Calculated properties

formula & space group & functional & remark & calculated least direct gap [eV] \\
\hline
Nd$_4$N$_2$Se$_3$ & C2/c, no. 15 & HSE06 hybrid DFT & 4f levels left out & 2.17 \\